Simulation summary

Calculations on zinc in an interstitial position (Zn_i) in β-gallium oxide in C2/m (under the most favorable growth conditions for the defect) with r²SCAN with HSE06 band edges (remark: further charges may be stable) yield a formation energy with Fermi level at valence band top (charge 0) of 5.08 eV. With r2SCAN, we obtain for AgBaP3O9 in P212121 a formation energy of -2.37 eV/atom. Calculations on W3Ti2Si4 in P21/c with r2SCAN yield a plasma frequency of 3.25 eV, a rms Fermi velocity of 3.18 ×10⁵ m/s, a resistivity times mean free path of 15.8 ×10⁻¹⁶ Ω m², a lowest plasma frequency of 3.12 eV, a highest plasma frequency of 3.46 eV and a resistivity times mean free path along best axis of 14.6 ×10⁻¹⁶ Ω m². Calculations on InAlPAs in P3m1 with PBEsol (remark: without LO-TO splitting) yield a highest zone-center phonon of 423 cm-1. With HSE06, we obtain for Ta2WPt in Ama2 (remark: doubtful: it includes the strain energy of another functional's geometry) an energy of mixing from W3Pt and Ta3Pt in the Pm-3n structure of -18.62 meV/atom. Calculations on ZrAu2Zn6 in C2/m with r2SCAN yield a permittivity at 633 nm (ε1) of -3.6 and a permittivity at 633 nm (ε2) of 30. Calculations on Ba2ScBi2 in Ibam with r²SCAN+rVV10 yield an elastic constant (C44) of 11.5 GPa, an elastic constant (C55) of 16.7 GPa and an elastic constant (C66) of 9.7 GPa. Calculations on CePbNa2Br8 in P2/m with r²SCAN+rVV10 yield an electrons per atom (filled shells, Br 4p) of 5.4 and a band centre from the valence band top (filled shells, Br 4p) of -2.01 eV. With r²SCAN+rVV10, we obtain for Y4GeTe2Se in P2/m a permittivity at 633 nm (ε1) of 5.0 and a permittivity at 633 nm (ε2) of 7.4. Calculations on Bi2Pd2La in P21/m with r²SCAN+rVV10 yield a reflectance (450 nm) of 47 %, a reflectance (550 nm) of 50 %, a reflectance (633 nm) of 49 % and a reflectance (650 nm) of 49 %. Calculations on Ga2Ag2Se3S in C2 (face: (0 0 1)) with a search for surface states (r²SCAN+rVV10) yield a computed part of the gap that surface states fill of 0.01 eV, a computed reach of filled surface states into the gap of 0.01 eV and a computed reach of empty surface states into the gap of 0.00 eV. Calculations on a neutral S vacancy in BaZnOS in Cmcm (S-rich) with r2SCAN yield a unrelaxed formation energy of 4.23 eV and a change of net moment of 0.0 μB. With rVV10, we obtain for Nb3Se2Te4 in P3m1 (pressure: 4 GPa) a density of states within about 0.2 eV of the Fermi level of 1.029 states/eV per atom. With r2SCAN, we obtain for V2Ti3Si3 in P63/mcm a plasma frequency of 1.72 eV, a rms Fermi velocity of 2.01 ×10⁵ m/s, a resistivity times mean free path of 36.8 ×10⁻¹⁶ Ω m², a lowest plasma frequency of 1.43 eV, a highest plasma frequency of 2.20 eV and a resistivity times mean free path along best axis of 23.9 ×10⁻¹⁶ Ω m². With PBEsol, we obtain for Cd2SrK2Te4 in C2/m (-2.4% biaxial strain in (010), no Poisson relaxation) (remark: doubtful) a hole mass (harmonic mean over directions) of 0.642 m_e. Calculations on NbRuPtCu in Pmmm with r2SCAN yield a mean Bader charge (Nb) of 1.45 e, a mean Bader charge (Ru) of -0.46 e, a mean Bader charge (Pt) of -1.04 e and a mean Bader charge (Cu) of 0.05 e.